DFT results

We ran r2SCAN+rVV10 on monoclinic Tl<sub>3</sub>ThNp<sub>2</sub>Te<sub>6</sub> (C2/m, #12) and found that its energy above hull (E<sub>hull</sub>) is 41 meV atom⁻¹, its E<sub>coh</sub> is 4.19 eV per atom, its density of states at the Fermi energy is 0.35 per eV per atom, its γ<sub>bare</sub> is 9.8 mJ/(mol K²), its mass per unit volume is 8.16 g/cc and its spin-orbit-corrected formation energy per atom is -0.928 eV per atom.
When Pb1 S2 Se2 Si1 (C2) is calculated with DFT-PBEsol, the softest optical mode frequency at q = 0 (negative if unstable) is 37.44 1/cm, the mean coefficient of linear thermal expansion at room temperature is 13.70 10⁻⁶/K, the heat-capacity-weighted average of the mode Grüneisen parameters at room temperature is 0.361, the C<sub>p</sub> at room temperature is 136.14 J/(mol K) and the standard entropy at 298.15 K is 224.70 J/(mol K).
When a (11-20)-oriented surface of rhombohedral In<sub>2</sub>AuCoSb<sub>2</sub> (R-3m, #166) (6.7 Å film) is calculated with PBEsol+DMFT, the Sommerfeld parameter γ is 12.552 mJ/(mol K²).
When orthorhombic K<sub>2</sub>Te<sub>3</sub> (Pnma, #62) is calculated with r2SCAN+rVV10, the heat capacity at constant volume (50 K) is 74.5 J/(mol K), the heat capacity at constant volume (100 K) is 107.0 J/(mol K), the heat capacity at constant volume (200 K) is 120.0 J/(mol K), the heat capacity at constant volume (298 K) is 122.5 J/(mol K), the heat capacity at constant volume (600 K) is 124.0 J/(mol K) and the heat capacity at constant volume (1000 K) is 124.5 J/(mol K).
When rhombohedral Y<sub>8</sub>C<sub>3</sub>OSe<sub>4</sub> (R-3m, #166) is calculated with DFT-r2SCAN, the energy above hull (E<sub>hull</sub>) is 23 meV atom⁻¹, the E<sub>coh</sub> is 6.00 eV per atom, the density of states at the Fermi energy is 0.25 per eV per atom, the γ<sub>bare</sub> is 9.6 mJ/(mol K²) and the mass per unit volume is 5.68 g/cc.
When orthorhombic BaLaAlO<sub>4</sub> (P2<sub>1</sub>2<sub>1</sub>2<sub>1</sub>, #19) is calculated with r2SCAN, quasi-harmonic to first order, at constant pressure, with the electrons' part, if any, the heat capacity at constant pressure at room temperature (r2SCAN) is 141.4 J/(mol K).
We ran DFT-r2SCAN on tetragonal U<sub>2</sub>MnCo<sub>3</sub>Si<sub>4</sub> (P-4m2, #115) and found that its energy above hull (E<sub>hull</sub>) is 77 meV atom⁻¹, its E<sub>coh</sub> is 5.21 eV per atom, its density of states at the Fermi energy is 0.60 per eV per atom, its γ<sub>bare</sub> is 14.2 mJ/(mol K²), its mass per unit volume is 9.18 g/cc and its spin-orbit-corrected formation energy per atom is -0.529 eV per atom.
When ScHf4NbSi4 (Pm) (double counting: fixed, bands: r2scan, kelvin: 600) is calculated with r2SCAN+DMFT at 600 K with a fixed double counting, the minimum of the magnetic-ion character at the VBM and at the CBM (DMFT, 0 if gapless or if the gap is set by a wide band) is 0.00 % and the electronic heat capacity coefficient by DMFT is 15.5 mJ/(mol K²).
We ran DFT-r2SCAN on tetragonal VPd<sub>15</sub>In<sub>4</sub> (P4/mmm, #123) and found that its energy above hull (E<sub>hull</sub>) is 18 meV atom⁻¹, its E<sub>coh</sub> is 4.23 eV per atom, its density of states at the Fermi energy is 0.63 per eV per atom, its γ<sub>bare</sub> is 29.6 mJ/(mol K²) and its mass per unit volume is 11.16 g/cc.
When orthorhombic Y<sub>5</sub>Ir<sub>2</sub>Ag<sub>2</sub> (Cmce, #64) is calculated with DFT-r2SCAN, the energy above hull (E<sub>hull</sub>) is 49 meV atom⁻¹, the E<sub>coh</sub> is 5.09 eV per atom, the density of states at the Fermi energy is 0.84 per eV per atom, the γ<sub>bare</sub> is 17.82 mJ/(mol K²), the mass per unit volume is 7.93 g/cc and the spin-orbit-corrected formation energy per atom is -0.569 eV per atom.
When rhombohedral Co<sub>5</sub>RhO<sub>8</sub> (R-3m, #166) is calculated with r2SCAN+U, the S<sub>vib</sub> at 50 K is 6 J/(mol K), the S<sub>vib</sub> at 100 K is 34 J/(mol K), the S<sub>vib</sub> at 200 K is 116 J/(mol K), the S<sub>vib</sub> at 298 K is 202 J/(mol K), the S<sub>vib</sub> at 600 K is 402 J/(mol K) and the S<sub>vib</sub> at 1000 K is 570 J/(mol K).
When trigonal Li<sub>14</sub>P<sub>2</sub>O<sub>3</sub>N<sub>6</sub> (P-3, #147) is calculated with DFT-r2SCAN, the heat capacity at constant volume (50 K) is 12 J/(mol K), the heat capacity at constant volume (100 K) is 85 J/(mol K), the heat capacity at constant volume (200 K) is 282 J/(mol K), the heat capacity at constant volume (298 K) is 410 J/(mol K), the heat capacity at constant volume (600 K) is 552 J/(mol K) and the heat capacity at constant volume (1000 K) is 595 J/(mol K).
We ran r2SCAN+rVV10 on amorphous Ta41Hf27Zr27Al5 oxide (remark: a learned potential made the glass) and found that its S<sub>vib</sub> at room temperature is 2.36 k_B per atom and its zero-point vibrational energy is 70.7 meV atom⁻¹.
When hexagonal Sc<sub>3</sub>CoAl<sub>3</sub>Sn<sub>2</sub> (P-62m, #189) is calculated with PBEsol+DMFT, the Sommerfeld parameter γ is 7.479 mJ/(mol K²).
When Ag5Te4 (I4/m) is calculated with DFT-r2SCAN, the energy above hull (E<sub>hull</sub>) is 77 meV atom⁻¹, the E<sub>coh</sub> is 2.61 eV per atom, the density of states at the Fermi energy is 0.46 per eV per atom, the γ<sub>bare</sub> is 9.72 mJ/(mol K²), the mass per unit volume is 7.86 g/cc and the spin-orbit-corrected formation energy per atom is -0.014 eV per atom.
When trigonal Cs<sub>3</sub>LiHg<sub>2</sub>Cl<sub>9</sub> (P-3m1, #164) is calculated with r2SCAN+rVV10, the energy above hull (E<sub>hull</sub>) is 24 meV atom⁻¹, the E<sub>coh</sub> is 2.75 eV per atom, the density of states at the Fermi energy is 0.54 per eV per atom, the γ<sub>bare</sub> is 19.1 mJ/(mol K²), the mass per unit volume is 4.51 g/cc and the spin-orbit-corrected formation energy per atom is -1.596 eV per atom.
We ran DFT-r2SCAN on trigonal YZr<sub>3</sub>Zn<sub>8</sub> (P3m1, #156) and found that its energy above hull (E<sub>hull</sub>) is 57 meV atom⁻¹, its E<sub>coh</sub> is 3.08 eV per atom, its density of states at the Fermi energy is 0.51 per eV per atom, its γ<sub>bare</sub> is 14.5 mJ/(mol K²) and its mass per unit volume is 7.13 g/cc.
When D022 NbPd<sub>3</sub> (I4/mmm, #139) (+1.5% biaxial strain in the (110) plane) is calculated with PBEsol+DMFT, the Sommerfeld parameter γ is 5.560 mJ/(mol K²).
We ran PBEsol+DMFT on D019 Fe<sub>3</sub>Ga (P6<sub>3</sub>/mmc, #194) (+2% uniaxial strain along [0001]) and found that its Sommerfeld parameter γ is 85.08 mJ/(mol K²).
We ran r2SCAN+rVV10 on amorphous Ge<sub>18</sub>Te<sub>27</sub>Se<sub>29</sub>S<sub>26</sub> (at.%) (remark: a learned potential made the glass) and found that its S<sub>vib</sub> at room temperature is 4.87 k_B per atom and its zero-point vibrational energy is 29.6 meV atom⁻¹.
When orthorhombic MoNiPd (Imm2, #44) is calculated with DFT-r2SCAN, the energy above hull (E<sub>hull</sub>) is 48 meV atom⁻¹, the E<sub>coh</sub> is 4.81 eV per atom, the density of states at the Fermi energy is 0.67 per eV per atom, the γ<sub>bare</sub> is 4.71 mJ/(mol K²) and the mass per unit volume is 10.72 g/cc.
When tetragonal CoGaSn<sub>2</sub>Te (P4/mmm, #123) is calculated with DFT-r2SCAN, the energy above hull (E<sub>hull</sub>) is 139 meV atom⁻¹, the E<sub>coh</sub> is 3.32 eV per atom, the density of states at the Fermi energy is 0.12 per eV per atom, the γ<sub>bare</sub> is 1.45 mJ/(mol K²), the mass per unit volume is 7.13 g/cc and the spin-orbit-corrected formation energy per atom is -0.041 eV per atom.
When a (001)-oriented surface of monoclinic TiPt<sub>2</sub>Zn<sub>2</sub> (C2/m, #12) (4.4 Å film) is calculated with PBEsol+DMFT, the Sommerfeld parameter γ is 10.380 mJ/(mol K²).
We ran DFT-r2SCAN on YbNiGa (Pnma) and found that its E<sub>coh</sub> is 3.73 eV per atom, its density of states at the Fermi energy is 1.08 per eV per atom, its γ<sub>bare</sub> is 7.65 mJ/(mol K²), its mass per unit volume is 9.61 g/cc and its spin-orbit-corrected formation energy per atom is -0.585 eV per atom.
We ran DFT-r2SCAN on Hf2Co2Ni (Immm) and found that its energy above hull (E<sub>hull</sub>) is 158 meV atom⁻¹, its E<sub>coh</sub> is 5.62 eV per atom, its density of states at the Fermi energy is 0.75 per eV per atom, its γ<sub>bare</sub> is 8.85 mJ/(mol K²), its mass per unit volume is 12.05 g/cc and its spin-orbit-corrected formation energy per atom is -0.261 eV per atom.
We ran DFT-r2SCAN on tetragonal Ni<sub>9</sub>Al<sub>2</sub>Si (P4/mmm, #123) and found that its energy above hull (E<sub>hull</sub>) is 2 meV atom⁻¹, its E<sub>coh</sub> is 4.90 eV per atom, its density of states at the Fermi energy is 0.62 per eV per atom, its γ<sub>bare</sub> is 17.5 mJ/(mol K²) and its mass per unit volume is 7.84 g/cc.
We ran DFT-r2SCAN on tetragonal ZrNbGa<sub>6</sub> (P4/mmm, #123) and found that its energy above hull (E<sub>hull</sub>) is 4 meV atom⁻¹, its E<sub>coh</sub> is 4.07 eV per atom, its density of states at the Fermi energy is 0.17 per eV per atom, its γ<sub>bare</sub> is 3.12 mJ/(mol K²) and its mass per unit volume is 7.63 g/cc.
We ran a learned potential, harmonic, at constant volume, on a structure that the potential relaxed and DFT didn't on rhombohedral BSF<sub>7</sub> (R3, #146) and found that its harmonic heat capacity at 298 K by a learned potential is 153.9 J/(mol K).
We ran DFT-PBEsol on monoclinic MgCdHgSe<sub>3</sub> (Cm, #8) and found that its softest optical mode frequency at q = 0 (negative if unstable) is 30.51 1/cm, its mean coefficient of linear thermal expansion at room temperature is 2.310 10⁻⁶/K, its heat-capacity-weighted average of the mode Grüneisen parameters at room temperature is 0.244, its C<sub>p</sub> at room temperature is 142.74 J/(mol K) and its standard entropy at 298.15 K is 254.94 J/(mol K).
When stannite Cu2HgSiTe4 (I-42m) is calculated with PET-OMAD-S (machine-learned potential), the softest optical mode frequency at q = 0 (negative if unstable) is 31.27 1/cm, the mean coefficient of linear thermal expansion at room temperature is 7.096 10⁻⁶/K, the heat-capacity-weighted average of the mode Grüneisen parameters at room temperature is 0.796, the C<sub>p</sub> at room temperature is 191.36 J/(mol K) and the standard entropy at 298.15 K is 342.88 J/(mol K).
We ran r2SCAN+rVV10 on tetragonal TlAgI<sub>2</sub> (I4/mcm, #140) and found that its S<sub>vib</sub> at 50 K is 70.8 J/(mol K), its S<sub>vib</sub> at 100 K is 129.6 J/(mol K), its S<sub>vib</sub> at 200 K is 196.0 J/(mol K), its S<sub>vib</sub> at 298 K is 235.2 J/(mol K), its S<sub>vib</sub> at 600 K is 304.4 J/(mol K) and its S<sub>vib</sub> at 1000 K is 355.6 J/(mol K).
We ran DFT-r2SCAN on tetragonal Al<sub>2</sub>SiS (I-42d, #122) and found that its softest optical mode frequency at q = 0 (negative if unstable) is 128.6 1/cm, its mean coefficient of linear thermal expansion at room temperature is 4.805 10⁻⁶/K, its heat-capacity-weighted average of the mode Grüneisen parameters at room temperature is 0.637, its C<sub>p</sub> at room temperature is 84.76 J/(mol K) and its standard entropy at 298.15 K is 92.08 J/(mol K).